PtAu3Pd2Cu6 (space group I4mm) by EAM (force field) (remark: doubtful: it relaxed to a cell whose proportions differ from the given one's by over 8%) → polycrystalline shear modulus in the Voigt-Reuss-Hill approximation 39.94 GPa, modulus of elasticity (Hill average) 109.5 GPa, highest zone-center phonon frequency of the computed cell 223.9 cm⁻¹, energy relative to the composition-weighted average of Pt2PdCu3 and Au2PdCu3 in their P4/mmm forms 29.49 meV per atom, ν_VRH 0.371, aggregate compressional wave velocity V_P 3.748 km/s
IrRh7 (space group #225) by GFN1-xTB (tight binding) → polycrystalline shear modulus in the Voigt-Reuss-Hill approximation 90.24 GPa, modulus of elasticity (Hill average) 234.7 GPa, elastic stiffness c11 305.3 GPa, elastic stiffness c12 141.0 GPa, elastic stiffness c44 96.06 GPa, ν_VRH 0.300
NiTa3 (space group #223) by SevenNet-l3i5 (machine-learned potential) → polycrystalline shear modulus in the Voigt-Reuss-Hill approximation 61.18 GPa, modulus of elasticity (Hill average) 166.5 GPa, elastic stiffness c11 329.9 GPa, elastic stiffness c12 133.3 GPa, elastic stiffness c44 44.10 GPa, ν_VRH 0.360
CaIn3 (space group #221) by r2SCAN → polycrystalline shear modulus in the Voigt-Reuss-Hill approximation 23.28 GPa, modulus of elasticity (Hill average) 59.04 GPa, elastic stiffness c11 68.38 GPa, elastic stiffness c12 29.42 GPa, elastic stiffness c44 26.22 GPa, ν_VRH 0.268
LaMgOP (space group #166) by MACE-MPA-0 (machine-learned potential) → polycrystalline shear modulus in the Voigt-Reuss-Hill approximation 48.80 GPa, modulus of elasticity (Hill average) 124.5 GPa, elastic stiffness c11 138.1 GPa, elastic stiffness c12 64.23 GPa, elastic stiffness c13 58.90 GPa, elastic stiffness c33 198.2 GPa
LuNi2Sb2Y (space group #115), SL with (m, n) = (1, 1) by PET-OMat-S (machine-learned potential) → polycrystalline shear modulus in the Voigt-Reuss-Hill approximation 61.53 GPa, modulus of elasticity (Hill average) 150.4 GPa, ν_VRH 0.222, aggregate compressional wave velocity V_P 4.563 km/s, speed of sound (shear waves, polycrystal) 2.727 km/s, elastic-constant Debye temperature T_D 326.2 K
ordered In0.25Al0.25Ga0.5Sb0.75As0.25 (space group #6) by PBEsol → polycrystalline shear modulus in the Voigt-Reuss-Hill approximation 25.38 GPa, modulus of elasticity (Hill average) 65.31 GPa, ν_VRH 0.287, empirically predicted hardness H_V 3.833 GPa, aggregate compressional wave velocity V_P 4.031 km/s, speed of sound (shear waves, polycrystal) 2.205 km/s
ordered AgBiSe0.5Te1.5 (space group #12) by MACE-MPA-0 (machine-learned potential) → polycrystalline shear modulus in the Voigt-Reuss-Hill approximation 13.63 GPa, modulus of elasticity (Hill average) 36.10 GPa, ν_VRH 0.325, aggregate compressional wave velocity V_P 2.599 km/s, speed of sound (shear waves, polycrystal) 1.324 km/s, elastic-constant Debye temperature T_D 143.4 K